Simulation summary

Formula, Symmetry, Method, Optimally tuned short-range exact-exchange fraction [%], WF spread Ω for the orbital used to tune the hybrid [Å²]
Li2ZnSnTe4, I-4, an optimally tuned hybrid (PBE-based), 35.4, 2.90
ordered Cd0.5Zn0.5Se0.5S0.5, R3m, an optimally tuned hybrid (PBE-based), 33.8, 2.95
WTe3O12, P-1, an optimally tuned hybrid (PBE-based), 25.7, 0.83
ordered Mg0.4Cd0.2Zn0.4Se, I-4m2, an optimally tuned hybrid (PBE-based), 34.5, 2.91